DFT results

formula  space group  system  method  remark  result
RbBiP2S6  P21, no. 4  -  r2SCAN+rVV10  -  avg. Bader vol. (Rb) 27.1 Å^3; avg. Bader vol. (Bi) 22.0 Å^3; avg. Bader vol. (P) 10.9 Å^3; avg. Bader vol. (S) 29.7 Å^3
V4MnFe3  P4/mmm  -  r2SCAN meta-GGA  -  lightness (L*) 74; a* coordinate in CIELAB color space 2; b* -4; C* (CIELAB color) 4
CsNaHgTe2  I-4m2, no. 119  -  HSE06 hybrid DFT  -  theoretical energy gap 1.12 eV
chalcopyrite AgAlTe2  -  point defect S_Te, substituted fraction x = 1/16  HSE06 hybrid DFT  doubtful: it includes the strain energy of another functional's geometry  substitutional energy -0.54 eV
LiTlI4  I-4, no. 82  -  r2SCAN shifted to the HSE06 gap+SOC  -  theoretical offset of the absorption onset above the band gap 0.05 eV; energy at which direct absorption first reaches 10 per micrometre 2.27 eV; direct optical absorption coefficient α at λ = 589 nm 5.2 per μm; ideal solar cell efficiency for a 0.5 μm thick absorber with direct absorption only 23.9 %
C12H12F4O8Zn  P-1  -  r2SCAN+rVV10 and r2SCAN  -  conduction-band Fröhlich electron–phonon coupling constant 4.30; binding energy of the electron polaron 248 meV; Frohlich coupling strength for holes 10.7; mean LO phonon frequency ωLO 55 meV
Ra2GdNbO6  Fm-3m, no. 225  -  HSE06 hybrid DFT  -  theoretical energy gap 4.41 eV
ZrRuI6  P31m, no. 157  -  r2SCAN+rVV10  -  effective mass of electrons in the (001) plane 2.4 m_e; electron effective mass along c 1.1 m_e
Ruddlesden-Popper K3Zn2F7  -  point defect S_F, Wyckoff position 4e at (0, 0, 0.31)  r2SCAN with HSE06 band edges  further charges may be stable  (1+/0) CTL above the VBM 1.76 eV; donor ionization energy (1+/0) 4.87 eV; acceptor ionization energy (0/1-) 3.36 eV; (0/1-) CTL below the CBM 3.27 eV
CsZnCrSe3  P21/m, no. 11  -  r2SCAN+rVV10  -  conduction-band effective mass 0.83 m_e
C26H42Si2  P-1, no. 2  -  r2SCAN+rVV10  -  electron DOS effective mass 7.4 m_e; 300 K effective density of conduction-band states NC 5e+20 cm^-3; energy distance from the lowest conduction band to the next 0.00 eV; hole effective mass mh* 5.9 m_e; effective hole mass for density of states calculations 7.5 m_e; effective valence band density of states (300 K) 5.2e+20 cm^-3
Be3Mg3S5Te  P3m1, no. 156  -  MACE-MPA-0 (machine-learned potential)  -  lowest zone-center optical phonon frequency (negative if imaginary) 39.73 cm⁻¹